{"formula": "C10H14O4Pt", "sg": "P-1", "case": "-0.8% biaxial strain in the (001) plane", "xc": "r²SCAN+rVV10", "remark": "doubtful", "hole mass (harmonic mean over directions) [m_e]": 2.008}
{"formula": "ZnCN2", "sg": "I-42d, #122", "case": "P dopant on a N site, in equilibrium with the phases into which the crystal would decompose", "xc": "r²SCAN with HSE06 band edges", "remark": "further charges may be stable", "formation energy with Fermi level in mid gap [eV]": 3.80}
{"formula": "Cu2MnSnSe2S2", "sg": "C2, #5", "xc": "r²SCAN + SOC", "magnetic anisotropy constant [MJ/m³]": 0.12, "magnetic anisotropy energy [meV per magnetic atom]": 0.13}
{"formula": "Li3Al(BO3)2", "sg": "P-1, #2", "xc": "r2SCAN meta-GGA", "remark": "without LO-TO splitting", "top optical phonon [cm⁻¹]": 1428}